DFT results

In the lab, LiFe5O8 (P4332) shows a saturation moment per atom of 0.34 μB (absolute saturation, 0 K).
Q: What does DFT (r2SCAN) give for LiFe5O8 (P4332)?
A: The magnetic moment per atom is 0.36 μB per atom.

Task: estimate the DFT (r2SCAN) result for calcium manganese oxide (Ca2MnO3) (#71).
Answer: magnetic moment per atom 0.58 μB per atom

Q: What does r2SCAN+U+rVV10 give for rubidium thallium molybdenum bromide (RbTlMoBr6) (#163)?
A: The magnetic moment per atom is 0.22 μB per atom.

Task: estimate the vdW-DF result for titanium manganese selenide (TiMnSe4) (#10).
Answer: magnetic moment per atom 0.46 μB per atom

Q: What does HSE12s give for EuLiSF (#129)?
A: The magnetic moment per atom is 1.75 μB per atom.

Task: estimate the DFT (r2SCAN) result for Ti3S4 (C2/m).
Answer: magnetic moment per atom 0.17 μB per atom

Q: What does DFT (LDA) give for CrAl intermetallic (#227) (under biaxial strain of -1.5% in the (110) plane)?
A: The magnetic moment per atom is 0.00 μB per atom.

Task: estimate the DFT (r2SCAN) result for protactinium copper germanide (PaCuGe) (#194).
Answer: magnetic moment per atom 0.00 μB per atom

Q: What does LAK give for TaZrTi2O8 (P422)?
A: The magnetic moment per atom is 0.08 μB per atom.

Q: What does r2SCAN+rVV10 give for yttrium cobalt telluride (Y5CoTe4) (#87)?
A: The magnetic moment per atom is 0.00 μB per atom.

Task: estimate the r2SCAN+rVV10 result for barium selenide (Ba2Se3) (#12).
Answer: magnetic moment per atom 0.00 μB per atom

Task: estimate the HSE03 result for ordered Hf0.5Zr0.5IrCoIn (#115) (under biaxial strain of -2.4% in the (001) plane).
Answer: magnetic moment per atom 0.26 μB per atom

Q: What does PBE+D3 give for thiospinel CuV2S4 (remark: in its own antiferromagnetic order)?
A: The magnetic moment per atom is 0.00 μB per atom.

Q: What does r2SCAN+rVV10 give for yttrium selenide (Y2Se5) (#63)?
A: The magnetic moment per atom is 0.00 μB per atom.

Task: estimate the DFT (r2SCAN) result for sulfospurrite (calcium sulfosilicate).
Answer: magnetic moment per atom 0.00 μB per atom

Task: estimate the DFT (r2SCAN) result for Cu6SbAsS8 (#111).
Answer: magnetic moment per atom 0.00 μB per atom